First-principles data

| Compound | Symmetry | Method | Result |
|---|---|---|---|
| copper | R-3m | r2SCAN meta-GGA | states at the Fermi level per eV per atom of its element (Cu 3d) 0.097 |
| AgY2Se | Cmcm | r2SCAN meta-GGA | states at the Fermi level per eV per atom of its element (Y 4d) 0.75; states at the Fermi level per eV per atom of its element (Ag 4d) 0.051; states at the Fermi level per eV per atom of its element (Se 4p) 0.065 |
| Ca3Pd2Sb4 | C2/m | r2SCAN+rVV10 | states at the Fermi level per eV per atom of its element (Ca 3d) 0.26; states at the Fermi level per eV per atom of its element (Pd 4d) 0.31; states at the Fermi level per eV per atom of its element (Sb 5s) 0.042; states at the Fermi level per eV per atom of its element (Sb 5p) 0.47 |
| Pd5IrSc6 | Cmmm | r2SCAN meta-GGA | states at the Fermi level per eV per atom of its element (Sc 3d) 0.59; states at the Fermi level per eV per atom of its element (Ir 5d) 0.35; states at the Fermi level per eV per atom of its element (Pd 4d) 0.21 |
| In3Ba4Si | Pmm2 | r2SCAN meta-GGA | states at the Fermi level per eV per atom of its element (Ba 5d) 0.20; states at the Fermi level per eV per atom of its element (In 5s) 0.009; states at the Fermi level per eV per atom of its element (In 5p) 0.29; states at the Fermi level per eV per atom of its element (Si 3p) 0.068 |
| Ru2DySi2 | I4/mmm | r2SCAN meta-GGA | states at the Fermi level per eV per atom of its element (Dy 5d) 0.53; states at the Fermi level per eV per atom of its element (Ru 4d) 0.48; states at the Fermi level per eV per atom of its element (Si 3p) 0.17 |
| AgPd5Mg2 | I4/mmm | r2SCAN meta-GGA | states at the Fermi level per eV per atom of its element (Pd 4d) 0.78; states at the Fermi level per eV per atom of its element (Ag 4d) 0.055 |
| AgCa2 | C2/m | r2SCAN meta-GGA | states at the Fermi level per eV per atom of its element (Ca 3d) 0.56; states at the Fermi level per eV per atom of its element (Ag 4d) 0.023 |
| SnCu6Y12 | Im-3 | r2SCAN meta-GGA | states at the Fermi level per eV per atom of its element (Y 4d) 0.90; states at the Fermi level per eV per atom of its element (Cu 3d) 0.10; states at the Fermi level per eV per atom of its element (Sn 5s) 0.013; states at the Fermi level per eV per atom of its element (Sn 5p) 0.19 |
| Al2PtLi | Fm-3m | r2SCAN meta-GGA | states at the Fermi level per eV per atom of its element (Pt 5d) 0.13; states at the Fermi level per eV per atom of its element (Al 3p) 0.32 |
| Ga8PtLa2 | P4/mmm | r2SCAN meta-GGA | states at the Fermi level per eV per atom of its element (La 5d) 0.44; states at the Fermi level per eV per atom of its element (La 4f) 0.12; states at the Fermi level per eV per atom of its element (Pt 5d) 0.18; states at the Fermi level per eV per atom of its element (Ga 4s) 0.053; states at the Fermi level per eV per atom of its element (Ga 4p) 0.25 |
| Ba3Bi4O12 | Im-3m | r2SCAN meta-GGA | states at the Fermi level per eV per atom of its element (Ba 5d) 0.002; states at the Fermi level per eV per atom of its element (Bi 6s) 0.11; states at the Fermi level per eV per atom of its element (Bi 6p) 0.031; states at the Fermi level per eV per atom of its element (O 2p) 0.073 |
| C14 Co2Mg | P6_3/mmc | r2SCAN meta-GGA | states at the Fermi level per eV per atom of its element (Co 3d) 0.92 |
| Al2Au5La | Immm | r2SCAN meta-GGA | states at the Fermi level per eV per atom of its element (La 5d) 0.62; states at the Fermi level per eV per atom of its element (La 4f) 0.11; states at the Fermi level per eV per atom of its element (Au 5d) 0.082; states at the Fermi level per eV per atom of its element (Al 3p) 0.46 |
| RhMg3La | P2_1/m | r2SCAN meta-GGA | states at the Fermi level per eV per atom of its element (La 5d) 0.73; states at the Fermi level per eV per atom of its element (La 4f) 0.082; states at the Fermi level per eV per atom of its element (Rh 4d) 0.28 |
| Ca2Al3Si4 | Cmc21 | r2SCAN meta-GGA | states at the Fermi level per eV per atom of its element (Ca 3d) 0.24; states at the Fermi level per eV per atom of its element (Al 3p) 0.26; states at the Fermi level per eV per atom of its element (Si 3p) 0.23 |
| Pt3PdV2 | Pmm2 | r2SCAN meta-GGA | states at the Fermi level per eV per atom of its element (V 3d) 0.86; states at the Fermi level per eV per atom of its element (Pd 4d) 0.24; states at the Fermi level per eV per atom of its element (Pt 5d) 0.25 |
| Rh4SnSb3 | Pm | r2SCAN meta-GGA | states at the Fermi level per eV per atom of its element (Rh 4d) 0.55; states at the Fermi level per eV per atom of its element (Sn 5s) 0.044; states at the Fermi level per eV per atom of its element (Sn 5p) 0.16; states at the Fermi level per eV per atom of its element (Sb 5s) 0.057; states at the Fermi level per eV per atom of its element (Sb 5p) 0.21 |
| Nd4Rh4Ge3 | C2/c | r2SCAN meta-GGA | states at the Fermi level per eV per atom of its element (Nd 5d) 0.45; states at the Fermi level per eV per atom of its element (Rh 4d) 0.35; states at the Fermi level per eV per atom of its element (Ge 4s) 0.017; states at the Fermi level per eV per atom of its element (Ge 4p) 0.33 |
| Sn2PaTl2S6 | C2/m | r2SCAN+rVV10 | states at the Fermi level per eV per atom of its element (Tl 6s) 0.041; states at the Fermi level per eV per atom of its element (Tl 6p) 0.088; states at the Fermi level per eV per atom of its element (Pa 6d) 0.34; states at the Fermi level per eV per atom of its element (Pa 5f) 0.77; states at the Fermi level per eV per atom of its element (Sn 5s) 0.77; states at the Fermi level per eV per atom of its element (Sn 5p) 0.026 |
| SnInAu | P4_2/mmc | r2SCAN meta-GGA | states at the Fermi level per eV per atom of its element (Au 5d) 0.091; states at the Fermi level per eV per atom of its element (In 5s) 0.11; states at the Fermi level per eV per atom of its element (In 5p) 0.31; states at the Fermi level per eV per atom of its element (Sn 5s) 0.10; states at the Fermi level per eV per atom of its element (Sn 5p) 0.34 |
| PdSbAs2 | C2/m | r2SCAN meta-GGA | states at the Fermi level per eV per atom of its element (Pd 4d) 0.24; states at the Fermi level per eV per atom of its element (Sb 5s) 0.052; states at the Fermi level per eV per atom of its element (Sb 5p) 0.58; states at the Fermi level per eV per atom of its element (As 4s) 0.030; states at the Fermi level per eV per atom of its element (As 4p) 0.17 |
| SnPd2LaAs | P4/nmm | r2SCAN meta-GGA | states at the Fermi level per eV per atom of its element (As 4p) 0.45 |
| Au5Pd5Y2 | C2/m | r2SCAN meta-GGA | states at the Fermi level per eV per atom of its element (Y 4d) 0.32; states at the Fermi level per eV per atom of its element (Pd 4d) 0.18; states at the Fermi level per eV per atom of its element (Au 5d) 0.061 |
| MgNiPt6 | P4/mmm | r2SCAN meta-GGA | states at the Fermi level per eV per atom of its element (Ni 3d) 1.29; states at the Fermi level per eV per atom of its element (Pt 5d) 0.85 |
| Y3N2S | P6_3/mmc | r2SCAN meta-GGA | states at the Fermi level per eV per atom of its element (Y 4d) 0.34; states at the Fermi level per eV per atom of its element (N 2p) 0.028; states at the Fermi level per eV per atom of its element (S 3p) 0.030 |
| AlCrTi2 | P4/mmm | r2SCAN meta-GGA | states at the Fermi level per eV per atom of its element (Ti 3d) 0.40; states at the Fermi level per eV per atom of its element (Cr 3d) 0.59; states at the Fermi level per eV per atom of its element (Al 3p) 0.11 |
| NiZnSn | P4/nmm | r2SCAN meta-GGA | states at the Fermi level per eV per atom of its element (Ni 3d) 0.64; states at the Fermi level per eV per atom of its element (Zn 3d) 0.013; states at the Fermi level per eV per atom of its element (Sn 5s) 0.055; states at the Fermi level per eV per atom of its element (Sn 5p) 0.55 |
| Zr4MoZn3 | P4/mmm | r2SCAN meta-GGA | states at the Fermi level per eV per atom of its element (Zr 4d) 0.69; states at the Fermi level per eV per atom of its element (Mo 4d) 0.92; states at the Fermi level per eV per atom of its element (Zn 3d) 0.013 |
| Co5FeHf6 | Immm | r2SCAN meta-GGA | states at the Fermi level per eV per atom of its element (Hf 5d) 0.41; states at the Fermi level per eV per atom of its element (Fe 3d) 0.29; states at the Fermi level per eV per atom of its element (Co 3d) 0.16 |
| Hf2CaN3 | P6_3/mmc | r2SCAN meta-GGA | states at the Fermi level per eV per atom of its element (Ca 3d) 0.13; states at the Fermi level per eV per atom of its element (Hf 5d) 0.35; states at the Fermi level per eV per atom of its element (N 2p) 0.075 |
| RhWV4 | C2/m | r2SCAN meta-GGA | states at the Fermi level per eV per atom of its element (V 3d) 0.63; states at the Fermi level per eV per atom of its element (W 5d) 0.23; states at the Fermi level per eV per atom of its element (Rh 4d) 0.30 |